Calculated properties

K₂PO₄ in P2₁/c by r2SCAN + spin-orbit coupling → VB spin splitting 0.00 meV, spin-splitting parameter α of the valence band 0.00 eV Å, conduction-band spin splitting 0.00 meV, coefficient α of the linear-in-k spin splitting in the conduction band 0.00 eV Å
ZrGeTe3 in Pnma by r2SCAN + spin-orbit coupling → VB spin splitting 0.00 meV, spin-splitting parameter α of the valence band 0.00 eV Å, conduction-band spin splitting 0.00 meV, coefficient α of the linear-in-k spin splitting in the conduction band 0.00 eV Å
LiZrNiGa in F-43m by r2SCAN + spin-orbit coupling → VB spin splitting 79 meV, conduction-band spin splitting 0.00 meV
CdSeO₄·H₂O in P2₁/c by r2SCAN + spin-orbit coupling → VB spin splitting 0.00 meV, spin-splitting parameter α of the valence band 0.00 eV Å, conduction-band spin splitting 0.00 meV, coefficient α of the linear-in-k spin splitting in the conduction band 0.00 eV Å
C₂₀H₁₀N₄O₄ in Cmce by r2SCAN + spin-orbit coupling → VB spin splitting 0.00 meV, spin-splitting parameter α of the valence band 0.00 eV Å, conduction-band spin splitting 0.00 meV, coefficient α of the linear-in-k spin splitting in the conduction band 0.00 eV Å
SrZnO₂ (strontium zinc oxide) in R-3m by r2SCAN + spin-orbit coupling → VB spin splitting 0.00 meV, spin-splitting parameter α of the valence band 0.00 eV Å, conduction-band spin splitting 0.00 meV, coefficient α of the linear-in-k spin splitting in the conduction band 0.00 eV Å
C₈H₄Cl₂N₂ in C2/c by r2SCAN + spin-orbit coupling → VB spin splitting 0.00 meV, spin-splitting parameter α of the valence band 0.00 eV Å, conduction-band spin splitting 0.00 meV, coefficient α of the linear-in-k spin splitting in the conduction band 0.00 eV Å
C17H12FNO3 in P21 by r2SCAN + spin-orbit coupling → VB spin splitting 0.00 meV, conduction-band spin splitting 0.00 meV
Rb3AgF4 in Pmn21 by r2SCAN + spin-orbit coupling → VB spin splitting 0.00 meV, conduction-band spin splitting 0.00 meV
CuTe₂Cl in P2₁/c by r2SCAN + spin-orbit coupling → VB spin splitting 0.00 meV, spin-splitting parameter α of the valence band 0.00 eV Å, conduction-band spin splitting 0.00 meV, coefficient α of the linear-in-k spin splitting in the conduction band 0.00 eV Å
LiCaGaN₂ (lithium calcium gallium nitride) in P2₁/c by r2SCAN + spin-orbit coupling → VB spin splitting 0.00 meV, spin-splitting parameter α of the valence band 0.00 eV Å, conduction-band spin splitting 0.00 meV, coefficient α of the linear-in-k spin splitting in the conduction band 0.00 eV Å
C₃H₇NO₇Zn in P2₁2₁2₁ by r2SCAN + spin-orbit coupling → VB spin splitting 2 meV, conduction-band spin splitting 0.00 meV
C12H11N3 in P21 by r2SCAN + spin-orbit coupling → VB spin splitting 0.00 meV, conduction-band spin splitting 0.00 meV
CdZnS₂ (cadmium zinc sulfide) in Cm by r2SCAN + spin-orbit coupling → VB spin splitting 0.00 meV, conduction-band spin splitting 0.00 meV
C54 RuAl₂ by r2SCAN + spin-orbit coupling → VB spin splitting 0.00 meV, spin-splitting parameter α of the valence band 0.00 eV Å, conduction-band spin splitting 0.00 meV, coefficient α of the linear-in-k spin splitting in the conduction band 0.00 eV Å
La₃CoAl₂O₉ (lanthanum cobalt aluminum oxide) in P-3m1 by r2SCAN + spin-orbit coupling → VB spin splitting 0.00 meV, spin-splitting parameter α of the valence band 0.00 eV Å, conduction-band spin splitting 0.00 meV, coefficient α of the linear-in-k spin splitting in the conduction band 0.00 eV Å